ordered Ge0.9375Si0.0625 in Cm, neutral silicon-on-germanium antisite defect (site 14 of 15), 64-atom cell; r2SCAN; calculated largest Eg near the Fermi energy: 0.358 eV; calculated E_gap (HOMO-LUMO): 0.358 eV
Ga7Se10 in R32; r2SCAN+rVV10; G-modulus: 21.5 GPa; Young's modulus (Y): 51.8 GPa; Poisson's ratio: 0.21; crystal density: 4.98 g/cm^3; hydrostatic bulk modulus: 28.9 GPa; universal anisotropy index (5G_V/GR + KV/KR − 6): 0.20
HfSnS2Te2 in P-3m1; rVV10 (remark: without LO-TO splitting); highest Γ-point phonon frequency: 293 cm-1
Y2Co2Te in P-6m2; r2SCAN (remark: doubtful); G_Hill: 39.91 GPa; modulus of elasticity (Hill average): 103.1 GPa; C11: 131.6 GPa; C12: 59.33 GPa; C13: 54.21 GPa; C33: 145.7 GPa
BiTlRb2O4 in I-4; r2SCAN; EFG Vzz (Tl): 20.6 ×10²¹ V/m²; thallium electric field gradient (EFG) asymmetry parameter: 0.00; EFG Vzz (Bi): 7.09 ×10²¹ V/m²; bismuth electric field gradient (EFG) asymmetry parameter: 0.00; magnitude of the Bi quadrupole coupling constant: 72.3 MHz; highest zero-field quadrupole resonance frequency of the Bi nuclei: 12.1 MHz
InZnGeN3 in P21, neutral zinc-on-germanium antisite defect, 36-atom cell; PBEsol (remark: doubtful: the moment doesn't fit the electron count, so bands are partly filled on this k-mesh); total spin moment ms of the cell: 0.921 Bohr magnetons; maximum site-projected spin moment: 0.185 Bohr magnetons
InPtSi in P4/nmm; PBEsol; cell volume per atom: 18 Å^3/atom
MoVTiTe6 in Cm; r2SCAN+rVV10 (remark: doubtful: the cell and its end members may not have kept one structure); alloy formation enthalpy from the C2/m parent compounds V2MoTe6 and Ti2MoTe6: 6.466 meV/atom
TlBa2PaO6 in C2/m; r2SCAN; electron density-of-states effective mass: 3.2 m_e; effective density of states for electrons at T = 300 K: 1.4e+20 cm^-3; E_CB2 − E_CB1: 0.44 eV; hole effective mass mp*: 1.1 m_e; valence band DOS mass: 3.4 m_e; effective valence band density of states (300 K): 1.6e+20 cm^-3
Cr4GaCoS8 in F-43m; r2SCAN and PBEsol+U; maximum thickness-shear-mode (TSM) coupling coefficient k²: 0.6 %; maximum effective transverse piezoelectric coefficient e31,f: 0.21 C/m²; highest piezoelectric harvester figure of merit: 0.34 GPa
Rb3SrIn3I8 in R-3m; r2SCAN+rVV10; n(Rb 4p) per atom summed over filled states: 6.0; rubidium 4p band centre (filled states only, valence band top at zero): -10.54 eV; n(In 5s) per atom summed over filled states: 2.0; indium 5s band centre (filled states only, valence band top at zero): -2.51 eV; n(In 5p) per atom summed over filled states: 0.9; n(I 5p) per atom summed over filled states: 5.5
α-Al4SiC4, native carbon interstitial; HSE06 (remark: further charges may be stable); charge-state transition level (+4/+3) referenced to the VBM: 0.37 eV; charge-state transition level (+4/+3) under the CBM: 1.57 eV; charge-state transition level (+3/+2) referenced to the VBM: 0.39 eV; charge-state transition level (+3/+2) under the CBM: 1.54 eV; charge-state transition level (+2/+1) referenced to the VBM: 0.58 eV; charge-state transition level (+2/+1) under the CBM: 1.35 eV
Ni4Sr2GeSb3 in P-4m2; r2SCAN; magnitude of the Ge quadrupole coupling constant: 52.6 MHz; highest zero-field quadrupole resonance frequency of the Ge nuclei: 8.77 MHz
TaCu2Sr3O9 in P-3m1; r2SCAN; absolute local spin moment on Cu including SOC: 0.43 Bohr magnetons
Sm2O2Te in I4/mmm; r2SCAN; incompressibility: 82 GPa
m-ZrO2, carbon at the oxygen position complexed with scandium at the zirconium position; HSE06; charge-state transition level (+1/-3) referenced to the VBM: 3.31 eV; charge-state transition level (+1/-3) under the CBM: 1.89 eV